| Compound | Symmetry | System | Method | Remark | Result |
|---|---|---|---|---|---|
| MgAlON | Pca2_1 | - | DFT (r2SCAN) | - | highest linear electro-optical (Pockels) coefficient 2.64 pm/V; largest EO figure of merit n³r 18.2 pm/V; largest n³r divided by the dielectric constant along the field 2.31 pm/V |
| Cd2MnI6 | P-31m | - | HISS | - | net magnetic moment μ 0.56 μ_B/atom |
| BaCa2Te3 | P-3m1 | at T = 300 K | r2SCAN+rVV10 | - | median mean free path (MFP) of heat-conducting phonons 25 nm; κ-weighted median phonon speed 1.7 km s⁻¹; median phonon lifetime (heat-carrying modes) 14 ps |
| TaN(10-11) (P-62m)/tetragonal BaO2(001) | - | - | r2SCAN+rVV10 | this method failed a lab check: work of separation | work of separation 4.24 J/m^2 |
| C8H6ClF3N2O4 | P-1 | - | r2SCAN+rVV10 | - | energy above the convex hull 521 meV atom⁻¹; cohesive energy (E_coh) 4.59 eV atom⁻¹; volumetric mass density 1.88 g/cm³ |
| Nb2RuB2 | P4/mbm | 99Ru Mössbauer spectrum | DFT (r2SCAN) | - | δ_IS (Ru, rel. to Ru metal) -0.02 mm/s; Ru quadrupole coupling constant 0.11 mm/s; V_zz at the Ru nucleus 1.42 ×10²¹ V/m²; ruthenium electric field gradient (EFG) asymmetry parameter 0.00 |
| Sr2MnInTe5 | Cmc2_1 | - | r2SCAN+rVV10 | - | N(E_F) with SOC 0.20 per eV per atom |
| SrP | P-62m | P-site S (site 1 of 2), 1 out of 18 | r2SCAN+SOC | doubtful: it includes the strain energy of another functional's geometry | energy of substitution -0.61 eV |